According to r²SCAN, scheelite-type YVO4 has a bulk over shear modulus of 2.42, a longitudinal sound speed of 7.10 km/s, a transverse sound speed of 3.67 km/s, a mean sound speed of 4.11 km/s, a Debye temperature of 537 K and a minimum lattice thermal conductivity of 1.5 W/(m K).

According to r²SCAN, Ba3Sb2O6 (C2/m) has an electron density of states mass of 0.42 m_e, an effective density of conduction states at 300 K of 6.8e+18 per cm³, a distance to the next conduction band of 0.45 eV, a hole mass of 0.56 m_e, a hole density of states mass of 0.84 m_e and an effective density of valence states at 300 K of 1.9e+19 per cm³.

According to r²SCAN+rVV10, C2H16B9N (P21) has an electron mass (normal to the ab plane) of 1.4 m_e, an electron mass (along b) of 2.3 m_e and an electron mass (along a) of 4.4 m_e.

According to r²SCAN, BaSr2Mg2 (P4/mbm) has a colour CIELAB (L*) of 78, a colour CIELAB (a*) of 5, a colour CIELAB (b*) of 3 and a colour CIELAB (C*) of 6.

According to r²SCAN, the (110) face of strontium tin phosphide Sr5Sn2P6 (Pbam) has a work function of 3.59 eV.

According to r²SCAN, Er2Be2GeO7 (P-421m) has a field gradient Vzz (Be) of -0.44 ×10²¹ V/m², a field gradient's asymmetry (Be) of 0.68, a quadrupole coupling size (Be) of 0.567 MHz and a highest NQR line (Be) of 0.305 MHz.

At the r²SCAN+rVV10 level, the lithium plutonium tin chloride LiPuSnCl6 (P-31c) shows a site moments (Pu) of 4.71 μB.

At the r²SCAN level, LiMg2ReN4 (Pmn21) shows a nearest neighbours (Re–N) of 1.80 Å, a nearest neighbours (Mg–N) of 2.05 Å and a nearest neighbours (Li–N) of 2.09 Å.